Computed values

Q: What does r²SCAN give for Pb2RuFeNb2Li2 [P-4m2, no. 115] (superlattice with 2/2 periodicity)?
A: The mh* (harmonic average over directions) is 0.801 m0.

Q: What does r²SCAN+D4 give for Sb8Te9 [R-3m, no. 166]?
A: The formation enthalpy is -0.11 eV per atom.

Q: What does r²SCAN give for In2Pt3Ge [Cmcm, no. 63]?
A: The orbital-resolved DOS at EF for Pt 5d (eV⁻¹ per Pt atom) is 0.19, the orbital-resolved DOS at EF for In 5s (eV⁻¹ per In atom) is 0.068, the orbital-resolved DOS at EF for In 5p (eV⁻¹ per In atom) is 0.31, the orbital-resolved DOS at EF for Ge 4s (eV⁻¹ per Ge atom) is 0.067 and the orbital-resolved DOS at EF for Ge 4p (eV⁻¹ per Ge atom) is 0.33.

Q: What does GGA-PBEsol give for MgNiN [P4/mmm]?
A: The lattice parameter a is 3.104 Å, the length of lattice vector c is 3.539 Å, the crystallographic density Dx is 4.723 g/cm^3 and the average nearest-neighbor distance is 1.912 Å.

Q: What does r²SCAN give for ordered BeTe0.5Se0.5 [I-42d, no. 122] (600 K)?
A: The third-order force as a percentage of the second-order force for classical thermal displacements is 23, the four-phonon percentage of the total scattering rate of heat-carrying phonons is 16 and the wave-like tunneling share of κL in percent is 1.

Q: What does r²SCAN+U+rVV10 give for NiCa3Cl8 [R-3m, no. 166]?
A: The energy above the hull (EAH) is 61 meV per atom and the crystallographic density Dx is 2.50 g/cm^3.

Q: What does r²SCAN+rVV10 with HSE06 band edges give for interstitial P in Ba3In2P4 [C2/c] (in the growth that favours it most)?
A: The formation energy at the VBM for charge state -1 is 1.74 eV.

Q: What does r²SCAN give for Pb3Ba [R-3m, no. 166]?
A: The K0 is 32 GPa.

Q: What does GGA-PBEsol give for YTaN2O [Ima2]?
A: The electron band mass is 0.44 m0.

Task: estimate the PBEsol+DMFT result for CoCr2Ge [F-43m, no. 216].
Answer: long-time d-shell moment in the paramagnet (maximum over sites) 1.052 μB, largest equal-time local magnetic moment of any d shell 2.171 μB and QP mass enhancement 1.872

Task: estimate the r²SCAN result for ZnNi5Fe4 [Pmmm, no. 47].
Answer: Fe 3d electron count per atom (filled states) 6.7, occupied Fe 3d band center relative to the Fermi level -3.08 eV, Ni 3d electron count per atom (filled states) 8.9, occupied Ni 3d band center relative to the Fermi level -2.27 eV, Zn 3d electron count per atom (filled states) 10 and occupied Zn 3d band center relative to the Fermi level -7.57 eV

Task: estimate the r²SCAN result for GaZn5 [Amm2, no. 38].
Answer: shortest Zn–Zn distance 2.55 Å and nearest-neighbour Zn–Ga distance 2.62 Å

Q: What does r²SCAN+U+rVV10 give for VRb2Cl4F [P4/mmm, no. 123]?
A: The largest magnetic moment from the spin density integrated over an atomic sphere is 1.55 μB.

Task: estimate the r²SCAN result for Cu2Sc3Y2 [C2/m, no. 12].
Answer: formation enthalpy -0.11 eV per atom

Task: estimate the r²SCAN result for Zn2WO5 [P212121] (no spin).
Answer: average volume per atom 13.7 Å³ per atom

Task: estimate the r²SCAN result for CdSnZn2Te4 [C2/m] (+2% biaxial strain in the (010) plane).
Answer: lowest zone-center optical phonon frequency (negative if imaginary) -47.96 cm^-1

Q: What does CHGNet 0.3.0 (machine-learned potential) give for CdNiOS [P4/nmm]?
A: The average volume per atom is 16.5 Å³ per atom.

Task: estimate the r²SCAN+rVV10 result for BiGeNbSe6 [C2/c, no. 15].
Answer: crystallographic density Dx 5.77 g/cm^3, energy relative to competing phases 56 meV per atom and atomisation energy per atom 3.80 eV per atom

Q: What does r²SCAN+U give for MoMgLiF6 [P-31c, no. 163]?
A: The formation enthalpy is -3.23 eV per atom.

Q: What does r²SCAN shifted to the HSE06 gap give for Pu2Ba3LiO9 [Cm, no. 8]?
A: The refractive index extrapolated to infinite wavelength is 2.10, the high-frequency dielectric constant ε∞ is 4.40, the optical constant n at 589 nm is 2.17, the double refraction at long wavelengths is 0.047, the Δn at 589 nm is 0.051 and the direct absorption onset at α = 1 μm⁻¹ is 2.76 eV.

Q: What does r²SCAN give for PmCeNa2S4 [P2/m, no. 10] (remark: 4f levels left out)?
A: The energy above the hull (EAH) is 0.0 meV per atom, the crystallographic density Dx is 3.89 g/cm^3 and the total magnetization excluding the 4f moments of promethium is 1 μB per formula unit.

Q: What does r²SCANh give for ordered Si0.5Ge0.5 [Pnnm, no. 58] (in the SiSn lattice)?
A: The computed Eg (direct) is 0.242 eV.

Task: estimate the r²SCAN result for Ni7Ge8 [P2/m, no. 10] (remark: metallic, and in good metals electrons carry most of the heat).
Answer: Pugh's ductility index (B/G) 2.17, longitudinal speed of sound 5.43 km s⁻¹, transverse sound velocity 2.90 km s⁻¹, average sound velocity 3.24 km s⁻¹, Debye temperature (ΘD) 404 K and glass limit of κ_lat 1.1 W/m·K

Q: What does r²SCAN+rVV10 give for CuCdSi3As5 [Pna21]?
A: The crystallographic density Dx is 4.87 g/cm^3, the energy relative to competing phases is 20 meV per atom and the atomisation energy per atom is 3.64 eV per atom.

Q: What does r²SCAN + spin-orbit coupling give for n-type conduction in ZnCdMg6O8 [P4/mmm, no. 123]?
A: The absolute Seebeck coefficient S(T = 300 K) at doping level N = 1e+18 cm⁻³ is -354 μV/K, the absolute Seebeck coefficient S(T = 300 K) at doping level N = 1e+19 cm⁻³ is -169 μV/K and the absolute Seebeck coefficient S(T = 300 K) at doping level N = 1e+20 cm⁻³ is -48 μV/K.

Task: estimate the r²SCAN result for SrAg2As2 [P4/nmm].
Answer: real part of the dielectric function at 633 nm 6.1 and imaginary permittivity ε″ at 633 nm 4.5

Q: What does MS1 give for Zn2LaBaSi2 [P-3m1, no. 164] (biaxial ε∥ = +1%, (0001) plane)?
A: The computed band-gap energy is 0.00 eV.

Q: What does r²SCAN give for PdNd2BaO5 [P4/mbm, no. 127]?
A: The per-axis rms displacement of Ba atoms from equilibrium at 298 K is 0.094 Å, the per-axis rms displacement of Nd atoms from equilibrium at 298 K is 0.065 Å, the per-axis rms displacement of Pd atoms from equilibrium at 298 K is 0.061 Å and the per-axis rms displacement of O atoms from equilibrium at 298 K is 0.093 Å.

Q: What does HSE06 give for a random substitutional alloy of Mo0.5W0.5Se2 [P63/mmc, no. 194]?
A: The band gap from the valence band maximum to the conduction band edge at K is 1.62 eV.

Q: What does r²SCAN give for neutral C at an interstitial site (C_i) in In5MgSe8 [I-4m2, no. 119] (simulation box of 28 atoms)?
A: The electronic density of states near the Fermi level (within about 0.4 eV) is 0.098 states/eV per atom.

Q: What does r²SCAN give for Y2Sc3 [I4/mmm]?
A: The real part of the dielectric function at 633 nm is -4.2 and the imaginary permittivity ε″ at 633 nm is 13.

Task: estimate the GGA-PBEsol result for Sc5AsSe5 [C2/m, no. 12].
Answer: smallest principal value of the phonon-limited resistivity tensor at 300 K 23.09 μΩ-cm, resistivity anisotropy ρ_max/ρ_min 1.40, ρph(77 K) from Ziman's resistivity formula 3.20 μΩ-cm, temperature coefficient of the phonon-limited resistivity at 300 K 0.377 % per K, electron mean free time in the Drude model at 300 K 14.6 fs and Drude plasma frequency ωp from PBEsol 3.59 eV